Within r2SCAN, Na₂UTi₂S₆ (sodium uranium titanium sulfide) in C2/m is found to have a calculated E_gap of 0.00 eV.
Within r2SCAN, Sc3Zr2NbN6 in C2/m is found to have an elastic stiffness constant C46 of 20.7 GPa.
Within r2SCAN + SOC, holes in InAsSe3 in C2/m (remark: The undoped crystal's own electrons and holes change the coefficient by 10 μV/K or more up to 10¹⁹ per cm³ at 600 K and up to 10²⁰ at 900 K, and the second set's often at heavier doping and lower temperature too. Those values, of which some even have their sign reversed, hang on the gap, and on giving electrons and holes the same relaxation time. r2SCAN usually makes a gap too narrow. HSE06 gives these bands a gap of 0.87 eV) is found to have a thermopower at 900 K for a doping level of 1e+20 cm⁻³ of 257 uV/K.
The (100) surface of CoNi3Si4 in P21/m (ending in half a plane of Ni over Si) was studied in r2SCAN, where its surface energy γ equals 2.74 J m-2.
Mg₄Si₇O₁₈ in Cccm was studied in HSE06, where its calculated smallest valence-to-conduction band separation at the same k-point equals 5.63 eV.
CaSc2MgZn4 in R-3m was studied in r2SCAN, where its magnitude of e²qQ/h at the Sc site equals 2.77 MHz, its highest Sc NQR frequency equals 0.594 MHz, its EFG tensor eigenvalue Vzz for Mg equals 0.13 ×10²¹ V/m², its quadrupole asymmetry parameter for magnesium equals 0.00, its magnitude of e²qQ/h at the Mg site equals 0.616 MHz and its highest Mg NQR frequency equals 0.185 MHz.
intermetallic Pt₃In₂Sn₂ in C2/m was studied in r2SCAN, where its D(EF) equals 0.34 per eV per atom.
CuGaIBr₃ in P1 was studied in r2SCAN+rVV10, where its closest Ga–Br contact distance equals 2.36 Å, its closest Cu–Br contact distance equals 2.45 Å and its closest Ga–I contact distance equals 2.54 Å.
La8PdAl2 in C2/m was studied in r2SCAN, where its elastic shear modulus equals 14.2 GPa, its Young modulus equals 37.8 GPa, its Poisson's coefficient ν equals 0.33, its mass density equals 6.19 g/cm³, its hydrostatic bulk modulus equals 36.0 GPa and its universal anisotropic index equals 1.7.
CuClF in Pmmn was studied in r2SCAN+rVV10, where its energy per unit area required to peel a layer from the bulk equals 12.6 meV/Å², its per-atom exfoliation energy equals 28 meV atom⁻¹, its monolayer ionization energy equals 7.53 eV and its monolayer electron affinity equals 6.20 eV.
Rb₃Mn₂Cl₈ (rubidium manganese chloride) in C2/m was studied in r2SCAN+U+rVV10, where its EFG tensor eigenvalue Vzz for Mn equals -4.34 ×10²¹ V/m², its quadrupole asymmetry parameter for manganese equals 0.68, its magnitude of e²qQ/h at the Mn site equals 34.6 MHz and its highest Mn NQR frequency equals 9.65 MHz.
C₂₈H₃₂ClCuN₈S₄ in I-4 was studied in r2SCAN + SOC, where its spin-orbit-induced spin splitting in the valence band equals 0.00 meV and its conduction-band spin splitting equals 0.00 meV.